{"formula": "Ba₃TcO₆", "sg": "C2/m", "xc": "MACE-MPA-0 (machine-learned potential)", "average volume per atom [Å3/atom]": 17}
{"formula": "PbMgYTaO₆", "sg": "F4̄3m", "xc": "optB86b-vdW", "remark": "doubtful", "hole eff. mass (directional harmonic avg.) [mₑ]": 1.360}
{"formula": "TaPd", "sg": "P4/mmm", "xc": "HSE06 hybrid DFT", "average volume per atom [Å3/atom]": 16}
{"formula": "Sr₄Ag₃Bi₈", "sg": "P4̄m2", "xc": "r2SCAN+rVV10", "silver 4d occupation number per atom": 9.8, "band center ε_4d − EF of occupied Ag states [eV]": -4.85, "bismuth 6s occupation number per atom": 1.9, "band center ε_6s − EF of occupied Bi states [eV]": -10.61, "bismuth 6p occupation number per atom": 3.8, "band center ε_6p − EF of occupied Bi states [eV]": -1.93}
{"formula": "monoclinic NiCo₂Se₄", "xc": "r2SCAN meta-GGA", "average atomic basin volume of nickel from Bader analysis [Å3]": 10.8, "average atomic basin volume of cobalt from Bader analysis [Å3]": 10.3, "average atomic basin volume of selenium from Bader analysis [Å3]": 21.4}
{"formula": "In₀.₅Ga₀.₅As₀.₈₇₅P₀.₁₂₅/InAs₁₋ₓPₓ (x = 0.8125) heterojunction grown on InP(001)", "xc": "HSE06 + spin-orbit coupling", "conduction band step from the first layer to the second layer [eV]": 0.138, "valence band step from the second layer to the first layer [eV]": 0.281, "theoretical energy gap of the first layer [eV]": 0.747, "theoretical energy gap of the second layer [eV]": 1.166}
{"formula": "Hf₀.₈Sr₀.₁₁Si₀.₀₉O₁.₄₄₆N₀.₂₉₆ glass", "xc": "r2SCAN+rVV10", "remark": "a learned potential made the glass", "mass per unit volume [g/cm^3]": 8.223, "modulus of elasticity [GPa]": 124.124, "mean coordination of the cations": 5.912, "mean bond length [Å]": 2.152, "formation energy [eV/atom]": -3.252}
{"formula": "Mo₂SeS₃", "sg": "P3m1", "case": "Se vacancy", "xc": "DD-RSH-CAM", "ε(1-/0) − Ev [eV]": 0.99, "Ec − ε(1-/0) [eV]": 0.21}
{"formula": "K₂ZnGeO₄", "sg": "I4̄", "xc": "SevenNet-l3i5 (machine-learned potential)", "lowest optical phonon frequency at Γ (imaginary shown as negative) [cm-1]": 86.06}
{"formula": "CrAu₃", "sg": "Pm3̄m", "xc": "rVV10", "bulk modulus [GPa]": 124}
{"formula": "Ge₂Te₂Se", "sg": "Cmc2₁", "xc": "r2SCAN+rVV10", "DOS at the Fermi level (SOC included) [per eV per atom]": 0.45}
{"formula": "Nb₂NiAl₈", "sg": "P4/mmm", "xc": "HSE06 hybrid DFT", "lowest optical phonon frequency at Γ (imaginary shown as negative) [cm-1]": 119.1}
{"formula": "Yb₂Pd₂In", "sg": "P4/mbm", "xc": "r2SCAN meta-GGA", "average atomic basin volume of ytterbium from Bader analysis [Å3]": 16.3, "average atomic basin volume of palladium from Bader analysis [Å3]": 24.7, "average atomic basin volume of indium from Bader analysis [Å3]": 26.9}
{"formula": "Bi₃SbTe₆", "sg": "P2₁/m", "case": "p-type carriers", "xc": "r2SCAN + spin-orbit coupling", "remark": "The undoped crystal's own electrons and holes change the coefficient by 10 μV/K or more up to 10¹⁹ per cm³ at 600 K and up to 10²⁰ at 900 K, and the second set's often at heavier doping and lower temperature too. Those values, of which some even have their sign reversed, hang on the gap, and on giving electrons and holes the same relaxation time. r2SCAN usually makes a gap too narrow. HSE06 gives these bands a gap of 0.48 eV", "thermoelectric power (TEP) at 600 K with doping of 1e+19 per cubic centimetre [uV/K]": 240, "thermoelectric power (TEP) at 600 K with doping of 1e+20 per cubic centimetre [uV/K]": 232}
{"formula": "Y₃AsSe₂", "sg": "Immm", "xc": "r2SCAN+rVV10", "total magnetic moment per atom [μB per atom]": 0.0}
{"formula": "HfGeTe₄(010)/CuInS₂(110) junction", "xc": "r2SCAN+rVV10", "work of separation W_sep [J/m^2]": 0.339, "shortest interatomic distance across the interface [Å]": 3.01, "interfacial dipole energy [eV]": -0.545}
{"formula": "ZrTiMn₂", "sg": "Fm3̄m", "xc": "r2SCAN meta-GGA", "total magnetic moment per atom [μB per atom]": 0.9}
{"formula": "Gd₃Mn₂C₆", "sg": "P6₃/m", "xc": "r2SCAN meta-GGA", "Gd-site Vzz [×10²¹ V/m²]": 2.91, "ηQ(Gd)": 0.35, "Gd quadrupolar coupling magnitude [MHz]": 89.5, "Gd NQR frequency ν_NQR (highest line) [MHz]": 45.6}
{"formula": "NdOCl", "sg": "P4/nmm", "case": "C on O's site, in the growth that favours it most", "xc": "r2SCAN with HSE06 band edges", "remark": "further charges may be stable", "formation energy at the VBM for charge state -2 [eV]": 11.08}
{"formula": "Tl₂TcI₂Br₄", "sg": "C2/m", "xc": "r2SCAN+rVV10", "average volume per atom [Å3/atom]": 32}
{"formula": "HfZr₂Pt₄Sb₄", "sg": "I4̄2m", "case": "p-type carriers", "xc": "HSE06 + spin-orbit coupling", "peak relaxation-time-normalized power factor at 300 K with S at least 100 μV K⁻¹ in absolute value [×10¹⁰ W/(m K² s)]": 13}
{"formula": "Nb₆VCr", "sg": "I4/mmm", "xc": "r2SCAN meta-GGA", "niobium 4d occupation number per atom": 4.3, "band center ε_4d − EF of occupied Nb states [eV]": -1.83, "vanadium 3d occupation number per atom": 3.8, "band center ε_3d − EF of occupied V states [eV]": -1.53, "chromium 3d occupation number per atom": 5.0, "band center ε_3d − EF of occupied Cr states [eV]": -1.84}
{"formula": "LaPdGe", "sg": "P6̄m2", "xc": "r2SCAN meta-GGA", "lanthanum 5d occupation number per atom": 2.0, "band center ε_5d − EF of occupied La states [eV]": -2.42, "lanthanum 4f occupation number per atom": 0.2, "band center ε_4f − EF of occupied La states [eV]": -1.62, "palladium 4d occupation number per atom": 9.2, "band center ε_4d − EF of occupied Pd states [eV]": -3.16}
{"formula": "LaYSb", "sg": "I4/mmm", "xc": "r2SCAN+rVV10", "average volume per atom [Å3/atom]": 31}
{"formula": "AgGeSiP₃", "sg": "Cm", "case": "interstitial F atom", "xc": "a hydrogen-like model (on r2SCAN's band mass)", "remark": "a hydrogen-like estimate", "acceptor ionization energy [eV]": 0.04, "distance of the deepest charge transition level from the closer band edge [eV]": 0.04}
{"formula": "Sr₂Ca₃Ag₄", "sg": "P2₁/c", "xc": "r2SCAN meta-GGA", "Ag–Ag nearest-neighbor distance [Å]": 2.84, "closest Ca–Ag contact distance [Å]": 3.12, "closest Sr–Ag contact distance [Å]": 3.39}
{"formula": "Ti10CdIn", "sg": "C2/m", "case": "-3% uniaxial strain along [100]", "xc": "DFT-LDA", "average DOS within approximately ±0.4 eV of the Fermi level [states/eV per atom]": 1.316, "energy difference ΔE with respect to the unstrained lattice [meV/atom]": 2.265, "uniaxial tensile stress (negative in compression) [GPa]": -1.304}
{"formula": "BaCH4", "sg": "Pnma", "case": "neutral Ba vacancy, Ba-rich", "xc": "r2SCAN meta-GGA", "E_f [eV]": 3.0}
{"formula": "tetragonal SrCuO₂", "xc": "r2SCAN+U", "remark": "not an altermagnet", "transport spin polarization for the optimal current direction [%]": 0.00, "maximum altermagnetic spin splitting [eV]": 0.00, "average altermagnetic (AM) splitting of opposite-spin bands [eV]": 0.000}
{"formula": "Nb₃N₂", "sg": "P6₃/mmc", "xc": "r2SCAN meta-GGA", "total magnetic moment per atom [μB per atom]": 0.0}
{"formula": "Mg₂TeSe", "sg": "P3m1", "xc": "r2SCAN+rVV10", "energy offset between the first and second valence bands [eV]": 0.00}
{"formula": "Cs2Pm2US6", "sg": "C2/m", "xc": "r2SCAN+rVV10", "E_f [eV/atom]": -2.0}